| Formula | Space group | Case | Theory | Result |
|---|---|---|---|---|
| Nd6RuO12 | R-3 | - | r2SCAN meta-GGA | ΔH_f -3.09 eV atom⁻¹ |
| CaAuSi | Imm2 | (101) surface, ending in half a plane of Ca over 2 Au | r2SCAN meta-GGA | vacuum work function 2.89 eV |